DFT results

Formula	Space group	Functional	Result
Sc2MoAl5	I4mm	PET-OMat-S (machine-learned potential)	unit-cell volume 276.3 Å³; number of atoms in the cell 16
C16 Zr2Ni	I4/mcm	PET-OMATPES (a learned potential that was trained on r²SCAN), at its own relaxed structure and not DFT's	unit-cell volume (12 atoms) 219.5 Å³; volume per atom 18.29 Å³